Computed values

Formula; Symmetry; Theory; Result
ScCu2GaO4; C2/m, monoclinic; DFT (PBEsol); unit cell volume (16 atoms) 189.0 Å³
Ga3PAs2; I-4m2, tetragonal; GFN1-xTB (tight binding); unit cell volume (Z = 2) 281.7 Å³
CuAgZn2; Fm-3m; AM05; "volume of the conventional unit cell 220.0 Å³; number of formula units Z 4"
Cs2SnCdI6; P4/m, tetragonal; DFT (PBE); "unit cell volume 461.7 Å³; number of atoms in the cell 10; volume per atom 46.17 Å³"
Ba2Sr2Ni3O9; C2, monoclinic; r2SCAN meta-GGA; "unit-cell volume 427.2 Å³; number of atoms in the cell 32"
α-PbO2-type SnO2; -; rev-vdW-DF2; "cell volume V 150.2 Å³; number of atoms in the cell 12"
YGa3Al2; P-3m1, trigonal; MS2; volume of the conventional unit cell (Z = 1) 110.7 Å³
RbCl2; I4/mmm, tetragonal; PET-OMat-S+D3(BJ) (machine-learned potential); unit cell volume (12 atoms) 408.7 Å³
Pd8Pt7TiF48; R-3, rhombohedral; r²SCAN0; volume of the unit cell (hexagonal axes, 192 atoms) 2523 Å³
orthorhombic MnCoSi; Pnma; DFT (PBE); "unit cell volume 143.1 Å³; number of atoms in the cell 12"
Ni4AgPdSn8; C2/m, monoclinic; DFT (PBEsol); "conventional cell volume 534.7 Å³; number of formula units Z 2; volume per atom 19.10 Å³"
LiZrNO; Pmmn, orthorhombic; SevenNet-l3i5+D3(BJ) (machine-learned potential); "unit-cell volume (8 atoms) 86.37 Å³; volume per atom 10.80 Å³"
TaSn3Te8; P-3m1, trigonal; r²SCAN+D3(BJ); cell volume (12 atoms) 376.6 Å³
EuNiZnAl2; I4mm, tetragonal; r2SCAN meta-GGA; "volume of the conventional unit cell 183.0 Å³; number of formula units Z 2; volume per atom 18.30 Å³"
K3Ir9In3Sn8; P3m1, trigonal; r²SCAN+rVV10; cell volume (23 atoms) 561.7 Å³
La2Pt2In; P4/mbm, tetragonal; r²SCAN+rVV10; unit cell volume (Z = 2) 244.0 Å³
WNi2Au; P4/mmm; r²SCAN+rVV10; cell volume V (Z = 1) 53.46 Å³
CsGaCuAs2; P-4m2, tetragonal; DFT-LDA; "unit cell volume 130.0 Å³; number of formula units Z 1"
Ca4ZnAl2Si3Te2; P63/mmc, hexagonal; HSE06 hybrid DFT; conventional cell volume (24 atoms) 591.8 Å³
Ba2Al3GaSe8; Pm, monoclinic; MACE-MPA-0 (machine-learned potential); "unit-cell volume 419.3 Å³; number of formula units Z 1"
ScCu3Al2O6; C2/m, monoclinic; SevenNet-0+D3(BJ) (machine-learned potential); cell volume V (24 atoms) 259.0 Å³
LiLaZn12; Fm-3c, cubic; r2SCAN meta-GGA; "unit cell volume 1718 Å³; number of atoms in the cell 112"
Ag2TiMoO6; P4/mmm; CHGNet 0.3.0 (machine-learned potential); unit-cell volume (Z = 1) 121.3 Å³
Bi2Sb2Se3Te3; Pm, monoclinic; SG4; "conventional cell volume 284.4 Å³; number of atoms in the cell 10"
Pt6PbSi2; P-6, hexagonal; r2SCAN meta-GGA; conventional cell volume (Z = 1) 144.1 Å³
SbAsP2; P1, triclinic; DFT-LDA; "volume of the conventional unit cell 85.99 Å³; number of atoms in the cell 4"
VOTe; Pmn21, orthorhombic; DFT (PBEsol); "unit cell volume 100.5 Å³; number of atoms in the cell 6"
KBa2SbO; C2/m, monoclinic; r2SCAN meta-GGA; "unit cell volume 307.8 Å³; number of formula units Z 2; volume per atom 30.78 Å³"
Cu2ZnI4; P-42m, tetragonal; r²SCAN+rVV10; "unit-cell volume 211.4 Å³; number of formula units Z 1"
Pb3Hg5S7Se; P3m1, trigonal; DFT (PBEsol); "volume of the conventional unit cell 462.7 Å³; number of formula units Z 1"
Ag2CuAl3; P3m1; DFT (PBEsol); "conventional cell volume (Z = 1) 92.37 Å³; volume per atom 15.40 Å³"
HfZrO3; C2/m; r2SCAN meta-GGA; "unit cell volume 259.7 Å³; number of formula units Z 4"